DFT results

r2SCAN+rVV10 run on tetragonal WB(001) grown on ferroelectric orthorhombic HfO₂(100) finished: shortest distance across the interface = 2.09 angstrom, interface dipole barrier = 0.07 eV
r2SCAN+rVV10 run on trigonal La₂O₂S(011̄1) grown on cubic Ge(100), coincidence cell 2 finished: shortest distance across the interface = 2.05 angstrom, interface dipole barrier = -1.97 eV
r2SCAN+rVV10 run on orthorhombic Y₃Ge₅(010) grown on hexagonal Pd₂Si(101̄0) finished: shortest distance across the interface = 2.41 angstrom, ΔΦ (Y₃Ge₅ relative to Pd₂Si) = -0.903 eV
r2SCAN+rVV10 run on Fm-3m Al(111) on C2/c LuNbO4(22-1), fit 3 finished: shortest distance across the interface = 1.76 angstrom, interface dipole barrier = 0.308 eV
r2SCAN+rVV10 run on hexagonal MoN(112̄0) grown on hexagonal MoS₂(0001) finished: shortest distance across the interface = 2.47 angstrom, interface dipole barrier = -0.70 eV
r2SCAN+rVV10 run on cubic ZnGa₂O₄(100) grown on monoclinic Li₃TaO₄(001) finished: shortest distance across the interface = 1.86 angstrom, interface dipole barrier = 0.453 eV
r2SCAN+rVV10 run on C2/m Ni3Sn4(001) on P-62m SrAs(10-10) finished: shortest distance across the interface = 2.43 angstrom, interface dipole barrier = 1.71 eV
r2SCAN+rVV10 run on orthorhombic YGe₃(010) grown on α-Al(100) finished: shortest distance across the interface = 2.60 angstrom
r2SCAN+rVV10 run on cubic LaTe(100) grown on cubic RuSi(100) finished: shortest distance across the interface = 2.68 angstrom, interface dipole barrier = -1.97 eV
r2SCAN+rVV10 run on fcc Pt(100) grown on tetragonal NbAs(001), coincidence cell 2 finished: shortest distance across the interface = 2.48 angstrom
r2SCAN+rVV10 run on hexagonal Ti(0001) grown on cubic C(100), coincidence cell 4 finished: shortest distance across the interface = 2.07 angstrom, interface dipole barrier = -0.266 eV
r2SCAN+rVV10 run on fcc Cu(100) grown on tetragonal Ag₂BaGeS₄(001) finished: shortest distance across the interface = 2.27 angstrom, interface dipole barrier = 0.612 eV
r2SCAN+rVV10 run on hexagonal Ti(101̄0) grown on rhombohedral GaF₃(101̄4), coincidence cell 4 finished: shortest distance across the interface = 1.97 angstrom, interface dipole barrier = -2.91 eV
r2SCAN+rVV10 run on cubic LiZn(110) grown on pyrochlore La₂Zr₂O₇(110) finished: shortest distance across the interface = 1.84 angstrom, interface dipole barrier = 0.959 eV